When Fe8In2Sn [#12] is calculated with r2SCAN+DMFT at 600 K with a fixed double counting, the sensitivity of the electrical resistivity to a factor-of-ten decrease in the assumed scattering rate is 2 %, the paramagnetic PF (DMFT, 600 K) is 0.0 μW/(cm K²) and the κ_e(600 K) from paramagnetic DMFT is 8.9 W/mK.

When Sr4Ti3IrO12 [#83] is calculated with r2SCAN meta-GGA, the Bader volume averaged over Sr sites is 15.4 Å³, the Bader volume averaged over Ti sites is 6.7 Å³, the Bader volume averaged over Ir sites is 11.5 Å³ and the Bader volume averaged over O sites is 12.2 Å³.

We ran r2SCAN with HSE06 band edges on interstitial Zn in ZnSeO3 [Pnma] (remark: further charges may be stable) and found that its unpaired electron number in the q = +2 state is 0.00, its unpaired electron number in the q = +1 state is 1 and its unpaired electron number in the q = 0 state is 0.00.

When PdGeTe [#29] is calculated with r2SCAN meta-GGA, the palladium electric field gradient (V_zz) is 2.05 ×10²¹ V/m², the palladium electric field gradient (EFG) asymmetry parameter is 0.43, the magnitude of C_Q(Pd) is 32.7 MHz, the highest pure quadrupole resonance frequency of palladium is 9.49 MHz, the germanium electric field gradient (V_zz) is 8.80 ×10²¹ V/m² and the germanium electric field gradient (EFG) asymmetry parameter is 0.40.

We ran r2SCAN+rVV10 with HSE06 band edges on the Ag(111)/monolayer BiOI contact (remark: this method failed a lab check: a barrier's change between two contacts, against spectra) and found that its hole injection barrier is 2.624 eV.

When ZrCr2 [#63] is calculated with r2SCAN meta-GGA, the largest atomic magnetic moment is 2.66 μB, the net magnetization is 0.02 T, the absolute spin polarisation at the Fermi level is 1 % and the energy by which FM order is favored over the best competing order is -91 meV per magnetic atom.

We ran r2SCAN+rVV10 on C14H20Se4 [#14] and found that its enthalpy of formation is 0.07 eV per atom.

We ran r2SCAN meta-GGA on Fr2RbPdF6 [I4/mmm] and found that its volume is 20.8 Å3/atom.

When CaMg2N2(0001) covered by Bi2Se3(0001) is calculated with r2SCAN+rVV10 with HSE06 band edges, the valence band lineup (film measured from the substrate) is -0.959 eV and the conduction band lineup (film measured from the substrate) is -4.04 eV.

We ran r2SCAN meta-GGA on GdMoB4 [#55] and found that its C44 is 211 GPa, its C55 is 208 GPa and its C66 is 209 GPa.

We ran r2SCAN+rVV10 on C12H32Br2CoO10 [#2] and found that its average spin moment m_s per Co site including the moments it induces is 3 μB.

We ran r2SCAN+rVV10 with HSE06 band edges on V_H in C12H10Cl2CsN2O4 [#2] (2i site, fractional coordinates 0.12, 0.62, 0.37, in equilibrium with the competing phases the host would decompose into) and found that its formation energy (charge +1, Fermi level at VBM) is 1.17 eV and its formation energy (charge 0, Fermi level at VBM) is 1.57 eV.

When Ba7Pt(BO3)6 [R-3] (at 300 K) is calculated with r2SCAN meta-GGA, the lattice contribution to the thermal conductivity is 1.5 W/mK, the phonon thermal conductivity of the isotopically pure crystal is 1.5 W/mK, the polycrystalline lattice thermal conductivity (100 nm grain size) is 1.2 W/mK, the lattice component of thermal diffusivity is 0.75 mm²/s, the volumetric specific heat at constant volume is 1.96 MJ/(m³ K) and the heat-capacity-weighted anharmonic phonon linewidth as a percentage of frequency is 2.7.

When SrLaRu2Ge2 [P4mm] (+2.25% shear strain between [100] and [001]) is calculated with DFT-LDA, the density of states N(E) averaged over approximately E_F ± 0.2 eV is 0.730 states/eV per atom, the strain energy is 0.787 meV atom⁻¹ and the shear component of the stress tensor is 0.523 GPa.

When Y2SiTe [#141] is calculated with r2SCAN meta-GGA, the compression modulus is 64 GPa.

When Tl5AgI6 [#12] is calculated with r2SCAN+rVV10, the volume is 39.0 Å3/atom.